## pure Pd3Bi
DFT (r2SCAN) results
volume change vs. the unreacted elements: -15.35 %
formation enthalpy: -96.56 kJ/mol
energy above the convex hull of competing phases: -6.56 kJ/mol
Young's modulus: 84.200 GPa
incompressibility: 137.9 GPa
shear modulus (μ): 30.1 GPa

## PdIn
DFT (r2SCAN) results
volume change vs. the unreacted elements: -15.4 %
formation enthalpy: -110.6 kJ/mol
energy above the convex hull of competing phases: 0.132 kJ/mol

## AuSn4 with 1/4 of the Au sublattice occupied by Pd and 5/16 of the Sn sublattice by Sb
DFT (r2SCAN) results
remark: it fails the test of stability
volume change vs. the unreacted elements: -0.69 %
formation enthalpy: -0.0874 eV/atom
energy above the convex hull of competing phases: 0.0645 eV/atom

## Au5Sn with Sb on 2 of 4 Sn sites
DFT (r2SCAN) results
volume change vs. the unreacted elements: -5.16 %
formation enthalpy: 0.0243 eV/atom
energy above the convex hull of competing phases: 0.0638 eV/atom

## AuSn2 with Pb on 3 of 16 Sn sites
DFT (r2SCAN) results
volume change vs. the unreacted elements: 2.49 %
formation enthalpy: -0.140 eV/atom
energy above the convex hull of competing phases: 0.016 eV/atom

## AuGa2 with 4 of 14 Ga atoms replaced by In
DFT (r2SCAN) results
volume change vs. the unreacted elements: 1.63 %
formation enthalpy: -0.228 eV/atom
energy above the convex hull of competing phases: 0.022 eV/atom

## AuSn with 3 of 10 Au atoms replaced by Cu
DFT (r2SCAN) results
volume change vs. the unreacted elements: 0.00745 %
formation enthalpy: -0.157 eV/atom
energy above the convex hull of competing phases: -0.0026 eV/atom

## pure PdSn2
DFT (r2SCAN) results
volume change vs. the unreacted elements: -6.52 %
formation enthalpy: -121.5 kJ/mol
energy above the convex hull of competing phases: -7.2 kJ/mol

## Ag3Sn with Ga on 2 of 6 Sn sites
DFT (r2SCAN) results
volume change vs. the unreacted elements: -5.01 %
formation enthalpy: -0.00228 eV/atom
energy above the convex hull of competing phases: 0.0093 eV/atom

## AgAl with Zn on 2 of 10 Ag sites and Sb on 2 of 10 Al sites
DFT (r2SCAN) results
remark: it fails the test of stability
volume change vs. the unreacted elements: -1.53 %
formation enthalpy: 0.0627 eV/atom
energy above the convex hull of competing phases: 0.13 eV/atom

## CuSn with 2 of 10 Sn atoms replaced by Pb
DFT (r2SCAN) results
volume change vs. the unreacted elements: -4.25 %
formation enthalpy: -0.00859 eV/atom
energy above the convex hull of competing phases: 0.033 eV/atom

## Cu7In3 with Ni on 6 of 28 Cu sites
DFT (r2SCAN) results
volume change vs. the unreacted elements: -10.3 %
formation enthalpy: -0.0628 eV/atom
energy above the convex hull of competing phases: 0.030 eV/atom

## Co3Sn2 with 4 of 12 Co atoms replaced by Pd
DFT (r2SCAN) results
remark: it fails the test of stability
volume change vs. the unreacted elements: -10.6 %
formation enthalpy: -0.145 eV/atom
energy above the convex hull of competing phases: 0.10 eV/atom

## Ni2Al3 with 3/8 of the Ni sublattice occupied by Co and 5/12 of the Al sublattice by Sn
DFT (r2SCAN) results
volume change vs. the unreacted elements: -9.88 %
formation enthalpy: -0.3832 eV/atom
energy above the convex hull of competing phases: 0.0785 eV/atom

## Ag9In4 with Zn on 14 of 36 Ag sites and Sn on 3 of 16 In sites
DFT (r2SCAN) results
remark: it fails the test of stability
volume change vs. the unreacted elements: -2.24 %
formation enthalpy: 0.0238 eV/atom
energy above the convex hull of competing phases: 0.064 eV/atom

## Ni2Al3 with 3 of 8 Ni atoms replaced by Pd
DFT (r2SCAN) results
volume change vs. the unreacted elements: 0.12 %
formation enthalpy: -0.6907 eV/atom
energy above the convex hull of competing phases: 0.0137 eV/atom

## Au2Pb with 3/16 of the Au sublattice occupied by Ag and 1/8 of the Pb sublattice by Bi
DFT (r2SCAN) results
volume change vs. the unreacted elements: -3.08 %
formation enthalpy: -0.0520 eV/atom
energy above the convex hull of competing phases: 0.00023 eV/atom

## pure CoSb2
DFT (r2SCAN) results
volume change vs. the unreacted elements: -18.4 %
formation enthalpy: -29.01 kJ/mol
energy above the convex hull of competing phases: 9.6 kJ/mol
Young's modulus: 178 GPa
incompressibility: 107 GPa
shear modulus (μ): 73 GPa

## AgIn with Pt on 4 of 10 Ag sites and Sb on 4 of 10 In sites
DFT (r2SCAN) results
remark: it fails the test of stability
volume change vs. the unreacted elements: -5.37 %
formation enthalpy: -0.206 eV/atom
energy above the convex hull of competing phases: 0.17 eV/atom

## Cu9In4 with 7/36 of the Cu sublattice occupied by Zn and 3/16 of the In sublattice by Sb
DFT (r2SCAN) results
remark: it fails the test of stability
volume change vs. the unreacted elements: -8.02 %
formation enthalpy: 0.0222 eV/atom
energy above the convex hull of competing phases: 0.10 eV/atom

## CuGa2 with 1/7 of the Cu sublattice occupied by Ni and 3/14 of the Ga sublattice by In
DFT (r2SCAN) results
volume change vs. the unreacted elements: -8.11 %
formation enthalpy: -0.0820 eV/atom
energy above the convex hull of competing phases: 0.0310 eV/atom

## Cu6Sn5 with 2/12 of the Cu sublattice occupied by Fe and 2/10 of the Sn sublattice by Sb
DFT (r2SCAN) results
volume change vs. the unreacted elements: -7.34 %
formation enthalpy: -0.00442 eV/atom
energy above the convex hull of competing phases: 0.033 eV/atom

## CuAl with 2 of 10 Al atoms replaced by In
DFT (r2SCAN) results
volume change vs. the unreacted elements: -2.42 %
formation enthalpy: -0.186 eV/atom
energy above the convex hull of competing phases: 0.027 eV/atom

## Cu9Al4 with Bi on 3 of 16 Al sites
DFT (r2SCAN) results
remark: it fails the test of stability
volume change vs. the unreacted elements: -5.92 %
formation enthalpy: -0.1074 eV/atom
energy above the convex hull of competing phases: 0.0899 eV/atom